Calculated properties

r2SCAN predicts that tetragonal Pt9AgZn2 in P4/mmm, tetragonal has a per-atom electron population of the occupied Pt(5d) states of 9.0, a Pt 5d-band center vs. EF (occupied states) of -3.28 eV, a per-atom electron population of the occupied Ag(4d) states of 9.8, an Ag 4d-band center vs. EF (occupied states) of -4.64 eV, a per-atom electron population of the occupied Zn(3d) states of 10 and a Zn 3d-band center vs. EF (occupied states) of -7.24 eV.

r2SCAN gives orthorhombic Yb5Ge4 in Pnma, orthorhombic a per-atom electron population of the occupied Yb(5d) states of 1.8, an Yb 5d-band center vs. EF (occupied states) of -2.85 eV, a per-atom electron population of the occupied Yb(4f) states of 13.6, an Yb 4f-band center vs. EF (occupied states) of -0.71 eV, a per-atom electron population of the occupied Ge(4s) states of 1.2 and a Ge 4s-band center vs. EF (occupied states) of -8.15 eV.

r2SCAN+U gives PbFe3(PO4)(SO4)(OH)6 in R3m a per-atom electron population of the occupied H(1s) states of 0.3, a VBM-referenced center of mass of the occupied H 1s partial DOS of -6.05 eV, a per-atom electron population of the occupied P(3p) states of 1.0, a VBM-referenced center of mass of the occupied P 3p partial DOS of -4.73 eV, a per-atom electron population of the occupied S(3p) states of 1.2 and a VBM-referenced center of mass of the occupied S 3p partial DOS of -6.63 eV.

r2SCAN+U+rVV10 predicts that monoclinic PbMnH2Cl8 in C2/m, monoclinic has a per-atom electron population of the occupied Pb(6s) states of 2.0, a VBM-referenced center of mass of the occupied Pb 6s partial DOS of -6.14 eV, a per-atom electron population of the occupied Pb(6p) states of 1.2, a per-atom electron population of the occupied Mn(3d) states of 5.0, a VBM-referenced center of mass of the occupied Mn 3d partial DOS of -4.03 eV and a per-atom electron population of the occupied H(1s) states of 0.5.

r2SCAN gives monoclinic MgAu2 in C2/m, monoclinic a per-atom electron population of the occupied Au(5d) states of 9.8 and an Au 5d-band center vs. EF (occupied states) of -4.85 eV.

r2SCAN predicts that monoclinic Ra2EuUO6 in P2_1/c, monoclinic has a per-atom electron population of the occupied U(5f) states of 2.3, a per-atom electron population of the occupied O(2p) states of 4.9 and an O 2p-band center vs. EF (occupied states) of -3.63 eV.

r2SCAN predicts that Rb2CaV2O7 in P21/c has a per-atom electron population of the occupied Rb(4p) states of 6.0, a VBM-referenced center of mass of the occupied Rb 4p partial DOS of -8.63 eV, a per-atom electron population of the occupied V(3d) states of 3.0, a VBM-referenced center of mass of the occupied V 3d partial DOS of -2.73 eV, a per-atom electron population of the occupied O(2p) states of 4.9 and a VBM-referenced center of mass of the occupied O 2p partial DOS of -1.65 eV.

r2SCAN gives trigonal RbTaTeO6 in P-31c, trigonal a per-atom electron population of the occupied Te(5p) states of 1.2, a VBM-referenced center of mass of the occupied Te 5p partial DOS of -4.90 eV, a per-atom electron population of the occupied O(2p) states of 4.9 and a VBM-referenced center of mass of the occupied O 2p partial DOS of -1.87 eV.

r2SCAN+U gives rutile VO2 in P42/mnm a per-atom electron population of the occupied V(3d) states of 2.9, a VBM-referenced center of mass of the occupied V 3d partial DOS of -3.41 eV, a per-atom electron population of the occupied O(2p) states of 4.9 and a VBM-referenced center of mass of the occupied O 2p partial DOS of -3.75 eV.

r2SCAN predicts that tetragonal Sc5Mg2RhPt2 in P4/mbm, tetragonal has a per-atom electron population of the occupied Sc(3d) states of 1.9, a Sc 3d-band center vs. EF (occupied states) of -1.99 eV, a per-atom electron population of the occupied Rh(4d) states of 8.5, a Rh 4d-band center vs. EF (occupied states) of -2.71 eV, a per-atom electron population of the occupied Pt(5d) states of 9.0 and a Pt 5d-band center vs. EF (occupied states) of -3.94 eV.

r2SCAN predicts that monoclinic Ba3As2P4O16 in C2/c, monoclinic has a per-atom electron population of the occupied P(3p) states of 1.1, a VBM-referenced center of mass of the occupied P 3p partial DOS of -4.84 eV, a per-atom electron population of the occupied O(2p) states of 5.1 and a VBM-referenced center of mass of the occupied O 2p partial DOS of -2.75 eV.

r2SCAN predicts that orthorhombic ZnInRhO4 in Imma, orthorhombic has a per-atom electron population of the occupied Rh(4d) states of 7.3, a VBM-referenced center of mass of the occupied Rh 4d partial DOS of -2.15 eV, a per-atom electron population of the occupied O(2p) states of 5.0 and a VBM-referenced center of mass of the occupied O 2p partial DOS of -4.13 eV.

r2SCAN gives hexagonal Ti2PdAs2 in P6_3/mmc, hexagonal a per-atom electron population of the occupied As(4p) states of 3.9 and an As 4p-band center vs. EF (occupied states) of -4.28 eV.

r2SCAN predicts that rhombohedral Mg16ZrAl12 in R3m, rhombohedral has a per-atom electron population of the occupied Zr(4d) states of 3.5, a Zr 4d-band center vs. EF (occupied states) of -1.84 eV, a per-atom electron population of the occupied Al(3p) states of 3.0 and an Al 3p-band center vs. EF (occupied states) of -3.30 eV.

r2SCAN+rVV10 gives tetragonal KTlCeBr6 in P4_2nm, tetragonal a per-atom electron population of the occupied Ce(4f) states of 1.0, a VBM-referenced center of mass of the occupied Ce 4f partial DOS of -1.01 eV, a per-atom electron population of the occupied Br(4p) states of 5.3 and a VBM-referenced center of mass of the occupied Br 4p partial DOS of -1.41 eV.

r2SCAN+U gives triclinic CuNiP2O7 in P-1, triclinic a per-atom electron population of the occupied Cu(3d) states of 9.2, a VBM-referenced center of mass of the occupied Cu 3d partial DOS of -3.20 eV, a per-atom electron population of the occupied Ni(3d) states of 8.2, a VBM-referenced center of mass of the occupied Ni 3d partial DOS of -2.16 eV, a per-atom electron population of the occupied P(3p) states of 1.1 and a VBM-referenced center of mass of the occupied P 3p partial DOS of -5.67 eV.

r2SCAN predicts that hexagonal Sc3Ni2CuAl3 in P-62m, hexagonal has a per-atom electron population of the occupied Sc(3d) states of 1.9, a Sc 3d-band center vs. EF (occupied states) of -1.88 eV, a per-atom electron population of the occupied Ni(3d) states of 8.9, a Ni 3d-band center vs. EF (occupied states) of -1.95 eV, a per-atom electron population of the occupied Cu(3d) states of 9.7 and a Cu 3d-band center vs. EF (occupied states) of -3.90 eV.

r2SCAN+rVV10 gives triclinic C3H6K2N10O4 in P-1, triclinic a per-atom electron population of the occupied K(3p) states of 6.0, a VBM-referenced center of mass of the occupied K 3p partial DOS of -11.83 eV, a per-atom electron population of the occupied C(2p) states of 2.2, a VBM-referenced center of mass of the occupied C 2p partial DOS of -6.14 eV, a per-atom electron population of the occupied O(2p) states of 5.0 and a VBM-referenced center of mass of the occupied O 2p partial DOS of -4.00 eV.

r2SCAN+rVV10 gives monoclinic C6H11NO4 in C2, monoclinic a per-atom electron population of the occupied N(2p) states of 3.9 and a VBM-referenced center of mass of the occupied N 2p partial DOS of -6.69 eV.

r2SCAN gives monoclinic Y2Pd3Ge2 in C2/m, monoclinic a per-atom electron population of the occupied Y(4d) states of 2.0, an Y 4d-band center vs. EF (occupied states) of -2.39 eV, a per-atom electron population of the occupied Pd(4d) states of 9.3, a Pd 4d-band center vs. EF (occupied states) of -3.32 eV, a per-atom electron population of the occupied Ge(4s) states of 1.4 and a Ge 4s-band center vs. EF (occupied states) of -9.00 eV.

r2SCAN gives cubic ScMgZnGa in F-43m, cubic a per-atom electron population of the occupied Ga(4p) states of 3.2 and a Ga 4p-band center vs. EF (occupied states) of -2.97 eV.

r2SCAN gives triclinic Zr2ON2 in P1, triclinic a per-atom electron population of the occupied Zr(4d) states of 1.9, a VBM-referenced center of mass of the occupied Zr 4d partial DOS of -3.11 eV, a per-atom electron population of the occupied O(2p) states of 4.9, a VBM-referenced center of mass of the occupied O 2p partial DOS of -3.91 eV, a per-atom electron population of the occupied N(2p) states of 4.2 and a VBM-referenced center of mass of the occupied N 2p partial DOS of -2.00 eV.

r2SCAN gives rhombohedral ZnAuF6 in R-3, rhombohedral a per-atom electron population of the occupied Zn(3d) states of 9.9, a VBM-referenced center of mass of the occupied Zn 3d partial DOS of -4.14 eV, a per-atom electron population of the occupied Au(5d) states of 8.3, a VBM-referenced center of mass of the occupied Au 5d partial DOS of -4.76 eV, a per-atom electron population of the occupied F(2p) states of 5.6 and a VBM-referenced center of mass of the occupied F 2p partial DOS of -3.56 eV.

r2SCAN gives tetragonal LaZrTi in P4/nmm, tetragonal a per-atom electron population of the occupied La(5d) states of 2.5, a La 5d-band center vs. EF (occupied states) of -1.13 eV, a per-atom electron population of the occupied La(4f) states of 0.1, a La 4f-band center vs. EF (occupied states) of -0.62 eV, a per-atom electron population of the occupied Zr(4d) states of 3.1 and a Zr 4d-band center vs. EF (occupied states) of -1.25 eV.

r2SCAN+U predicts that ZnNiF4 in Cmmm has a per-atom electron population of the occupied Zn(3d) states of 10, a VBM-referenced center of mass of the occupied Zn 3d partial DOS of -3.37 eV, a per-atom electron population of the occupied Ni(3d) states of 8.1, a VBM-referenced center of mass of the occupied Ni 3d partial DOS of -1.83 eV, a per-atom electron population of the occupied F(2p) states of 5.8 and a VBM-referenced center of mass of the occupied F 2p partial DOS of -3.40 eV.

r2SCAN+rVV10 predicts that monoclinic C7H5Cl2NO in Cc, monoclinic has a per-atom electron population of the occupied N(2p) states of 3.7, a VBM-referenced center of mass of the occupied N 2p partial DOS of -5.88 eV, a per-atom electron population of the occupied Cl(3p) states of 5.1 and a VBM-referenced center of mass of the occupied Cl 3p partial DOS of -3.04 eV.

r2SCAN predicts that tetragonal ordered CaIn4.5Ga0.5 in P4/mmm, tetragonal has a per-atom electron population of the occupied In(5s) states of 1.3, an In 5s-band center vs. EF (occupied states) of -4.92 eV, a per-atom electron population of the occupied In(5p) states of 2.0, an In 5p-band center vs. EF (occupied states) of -3.06 eV, a per-atom electron population of the occupied Ga(4s) states of 1.5 and a Ga 4s-band center vs. EF (occupied states) of -4.72 eV.

r2SCAN gives monoclinic Au2BiP2 in C2/m, monoclinic a per-atom electron population of the occupied Au(5d) states of 9.6, a VBM-referenced center of mass of the occupied Au 5d partial DOS of -4.37 eV, a per-atom electron population of the occupied Bi(6s) states of 1.9, a VBM-referenced center of mass of the occupied Bi 6s partial DOS of -11.00 eV, a per-atom electron population of the occupied Bi(6p) states of 2.9 and a VBM-referenced center of mass of the occupied Bi 6p partial DOS of -3.56 eV.

r2SCAN gives tetragonal Ba2Ir3ZnSn4 in P-4m2, tetragonal a per-atom electron population of the occupied Ba(5p) states of 6.0, a Ba 5p-band center vs. EF (occupied states) of -13.29 eV, a per-atom electron population of the occupied Ir(5d) states of 8.3, an Ir 5d-band center vs. EF (occupied states) of -2.18 eV, a per-atom electron population of the occupied Zn(3d) states of 10 and a Zn 3d-band center vs. EF (occupied states) of -7.63 eV.

r2SCAN predicts that CuV2S4 in F-43m has a per-atom electron population of the occupied Cu(3d) states of 9.6, a VBM-referenced center of mass of the occupied Cu 3d partial DOS of -2.52 eV, a per-atom electron population of the occupied V(3d) states of 3.7, a VBM-referenced center of mass of the occupied V 3d partial DOS of -2.52 eV, a per-atom electron population of the occupied S(3p) states of 4.7 and a VBM-referenced center of mass of the occupied S 3p partial DOS of -3.84 eV.

r2SCAN gives Ti4Ta3Nb4 in C2/m a per-atom electron population of the occupied Ti(3d) states of 2.8, a Ti 3d-band center vs. EF (occupied states) of -1.20 eV, a per-atom electron population of the occupied Ta(5d) states of 4.1, a Ta 5d-band center vs. EF (occupied states) of -1.62 eV, a per-atom electron population of the occupied Nb(4d) states of 4.4 and a Nb 4d-band center vs. EF (occupied states) of -1.57 eV.

r2SCAN gives cubic ordered CaIn0.5Al0.5 in Fm-3m, cubic a per-atom electron population of the occupied In(5s) states of 1.6, an In 5s-band center vs. EF (occupied states) of -5.37 eV, a per-atom electron population of the occupied In(5p) states of 2.8, an In 5p-band center vs. EF (occupied states) of -1.62 eV, a per-atom electron population of the occupied Al(3p) states of 2.7 and an Al 3p-band center vs. EF (occupied states) of -1.50 eV.